DFT results

At the DFT-PBEsol level, magnesium ditelluride (MgTe2) [Pnnm] shows a unit-cell volume (6 atoms) of 177.7 Å³.
At the DFT-HSE06 level, dimolybdenum phosphide (Mo2P) [I4/mcm] shows a unit-cell volume of 164.0 Å³, a number of formula units Z of 4 and a volume per atom of 13.66 Å³.
At the DFT-HSE06 level, In4Sn2TeS [I-4] shows a unit-cell volume of 537.1 Å³ and a number of formula units Z of 2.
At the PBE+D3(BJ) level, tin(IV) selenide (SnSe2) [P63/mmc] shows a unit-cell volume of 146.6 Å³ and a number of atoms in the cell of 6.
At the LAK level, scheelite-type NaO4I [I41/a] shows a unit-cell volume (Z = 4) of 330.7 Å³.
At the DFT-r2SCAN level, SrCaTb3Si3 [P-31m] shows a unit-cell volume (Z = 2) of 427.0 Å³ and a volume per atom of 26.69 Å³.
According to r2SCANh, Bi12In19ReO48 [C2] has a unit-cell volume of 2354 Å³, a number of atoms in the cell of 160 and a volume per atom of 14.71 Å³.
According to MACE-MPA-0 (machine-learned potential), SrZrSb [I4/mmm] has a unit-cell volume (Z = 4) of 353.2 Å³.